Be3Cd3S5Se in P3m1, trigonal / DFT-r2SCAN / ΔH_f: -0.85 eV per atom
Rb2AgCu2Cl6 in C2/m, monoclinic / r²SCAN+rVV10 / ΔH_f: -1.28 eV per atom
VMoCu14 in Imm2, orthorhombic / DFT-r2SCAN / ΔH_f: 0.17 eV per atom
K2Cu5(OH)4Cl8·2H2O in Pc, monoclinic / r²SCAN+U / ΔH_f: -1.12 eV per atom
LaSmYMgO5Cl in P21/c, monoclinic / DFT-r2SCAN / ΔH_f: -3.46 eV per atom
Ce2O2S in P-3m1, trigonal / DFT-r2SCAN / ΔH_f: -3.39 eV per atom; vs expt.: formation enthalpy -1696.6 kJ/mol (hexagonal, 298 K)
AgCuZnSiSe4 in I-4 / rev-vdW-DF2 (remark: doubtful: it includes the strain energy of another functional's geometry) / ΔH_f: -0.34 eV per atom
WNi2Ga in P4/mmm, tetragonal / MACE-MPA-0 (machine-learned potential) / ΔH_f: -0.18 eV per atom
Ru2CuAl6 in C2/m, C2/m order / r²SCAN+SOC / ΔH_f: -0.30 eV per atom
Co5GeSi4 in P4/m, tetragonal / DFT (LDA) (remark: doubtful: it includes the strain energy of another functional's geometry) / ΔH_f: -0.47 eV per atom
Y2Rh3ZnGa4 in P-4m2, tetragonal / DFT-r2SCAN / ΔH_f: -0.75 eV per atom
BaMgO2 in Pnma, orthorhombic / DFT-r2SCAN / ΔH_f: -2.77 eV per atom
Ta4NbIr5 in P4/mmm, tetragonal / vdW-DF-cx (remark: doubtful: it includes the strain energy of another functional's geometry) / ΔH_f: -0.58 eV per atom
Ba4FeNbO8 in P21/c, monoclinic / r²SCAN+U / ΔH_f: -2.93 eV per atom
Al4SnSiSe2 in I-4 / r²SCAN-L / ΔH_f: -0.32 eV per atom
Sr2BiSbO2S3 in P-1, triclinic, P-1 order with 60% unlike pairs / DFT-HSE06 / ΔH_f: -1.59 eV per atom
La3HF2Cl6 in Cm, monoclinic / rVV10 / ΔH_f: -2.81 eV per atom
RaMn(SO4)2 in C2/m, monoclinic / r²SCAN+U / ΔH_f: -2.16 eV per atom
Ag2ZnSiSe3S in P1 / DFT (LDA) / ΔH_f: -0.40 eV per atom
Mn3Al2Si in C2/m, monoclinic / DFT-r2SCAN / ΔH_f: -0.31 eV per atom
AgHfVO5 in P-3, trigonal, no spin / r²SCAN+U / ΔH_f: -2.47 eV per atom
Ba2BiAlO6 in Fm-3m, cubic / DFT-r2SCAN / ΔH_f: -2.45 eV per atom
Tl2PtBrCl5 in I4mm, tetragonal / r²SCAN+rVV10 / ΔH_f: -0.98 eV per atom
Ge4Si in R3m, rhombohedral / DFT-HSE06 / ΔH_f: 0.01 eV per atom